Computed values

Q: What does DFT-r2SCAN give for Co1 In1 Ti1 (Cmcm, #63)?
A: The L* (CIELAB colour) is 82, the CIELAB a* is -1, the CIE b* is -2 and the C*$_{ab}$ is 2.

Q: What does DFT-r2SCAN give for BaNi5Si2 (Immm)?
A: The L* (CIELAB colour) is 79, the CIELAB a* is 1, the CIE b* is 6 and the C*$_{ab}$ is 6.

Task: estimate the DFT-r2SCAN result for Ce3 Ga1 (Pm$\bar{3}$m, #221).
Answer: L* (CIELAB colour) 85, CIELAB a* -2, CIE b* 4 and C*$_{ab}$ 5

Q: What does DFT-r2SCAN give for Al5 Ni4 Y2 (Fmmm, #69)?
A: The L* (CIELAB colour) is 75, the CIELAB a* is 2, the CIE b* is 1 and the C*$_{ab}$ is 2.

Q: What does DFT-r2SCAN give for S6 Sc4 Sr1 (Cmcm, #63)?
A: The L* (CIELAB colour) is 44, the CIELAB a* is 1, the CIE b* is -18 and the C*$_{ab}$ is 18.

Q: What does DFT-r2SCAN give for Y3Ni2Zn (P4/mmm)?
A: The L* (CIELAB colour) is 71, the CIELAB a* is 0.00, the CIE b* is 3 and the C*$_{ab}$ is 3.

Q: What does DFT-r2SCAN give for S2 Sb1 Ti1 (R$\bar{3}$m, #166)?
A: The L* (CIELAB colour) is 77, the CIELAB a* is -3, the CIE b* is 4 and the C*$_{ab}$ is 5.

Task: estimate the DFT-r2SCAN result for B4 Sc1 Ti1 (Immm, #71).
Answer: L* (CIELAB colour) 75, CIELAB a* -3, CIE b* 1 and C*$_{ab}$ 3

Q: What does DFT-r2SCAN give for La8Y2Mg (C2/m)?
A: The L* (CIELAB colour) is 85, the CIELAB a* is 0.00, the CIE b* is 0.00 and the C*$_{ab}$ is 0.00.

Q: What does DFT-r2SCAN give for As1 Cu1 Si1 Ti1 (P4/nmm, #129)?
A: The L* (CIELAB colour) is 75, the CIELAB a* is 0.00, the CIE b* is 1 and the C*$_{ab}$ is 1.

Q: What does DFT-r2SCAN give for SrY3Pt8 (P3m1)?
A: The L* (CIELAB colour) is 78, the CIELAB a* is 1, the CIE b* is 0.00 and the C*$_{ab}$ is 1.

Q: What does DFT-r2SCAN give for In2 Pd8 Sc1 (C2/m, #12)?
A: The L* (CIELAB colour) is 79, the CIELAB a* is 2, the CIE b* is 1 and the C*$_{ab}$ is 2.